Computed values

compound	symmetry	method	result
Mg2Sc2O5	C2/c	r2SCAN	volume of the conventional unit cell (36 atoms) 381.2 Å³
CuIrBa₂O₆	I4/m	PBEsol	unit-cell volume 261.7 Å³; number of formula units Z 2; volume per atom 13.08 Å³
Sn₈AuPd	C222	LDA	conventional cell volume (20 atoms) 479.1 Å³
samarium tantalate	P2/c	r2SCAN	unit-cell volume 154.0 Å³; number of formula units Z 2
SnIr₂Ca₂	Immm	r2SCAN	unit-cell volume (Z = 2) 221.7 Å³
half-Heusler BiNiMg	F4̄3m	r2SCAN	volume of the conventional unit cell 238.3 Å³; number of atoms in the cell 12
VWSi2	I4mm	r2SCAN	cell volume 123.2 Å³; number of atoms in the cell 8
C8H16N6O6S2	P-1	r2SCAN+rVV10	cell volume V 345.8 Å³; number of formula units Z 1